| Crystal | Space group | System | Functional | Remark | Result |
|---|---|---|---|---|---|
| CuNb13O33 | C2/m | Cl on O's site, site 4i at 0.2 0 0.53 | r²SCAN with HSE06 band edges | further charges may be stable; By its imaginary polar vibration the perfect crystal would distort at 0 K, and these numbers are for the undistorted form | donor ionization energy (1+/0) 0.00 eV |
| Bi3SbTe6 | R-3m | iodine incorporated on the tellurium sublattice (ITe), crystallographic site 3a located at 0, 0, 0 | DFT-HSE06 | further charges may be stable | donor ionization energy (1+/0) 0.00 eV |
| Sr3WO6 | R-3 | C on O's site, site 18f at 0.03 0.18 0.41 | r²SCAN with HSE06 band edges | further charges may be stable | charge-state transition level (4+/3+) under the CBM 4.09 eV; charge-state transition level (3+/2+) referenced to the VBM 1.86 eV; charge-state transition level (3+/2+) under the CBM 2.87 eV; charge-state transition level (2+/1+) referenced to the VBM 2.54 eV; charge-state transition level (2+/1+) under the CBM 2.19 eV |
| BaBi2O4 | C2/m | Cl on O's site, site 4i at 0.34 0 0.58 | r²SCAN+rVV10 with HSE06 band edges | further charges may be stable | donor ionization energy (1+/0) 0.02 eV |